## KAsS2 (Cc)
r2SCAN+rVV10 results
volumetric mass density: 2.64 g/cm3
cohesive energy per atom: 3.29 eV atom⁻¹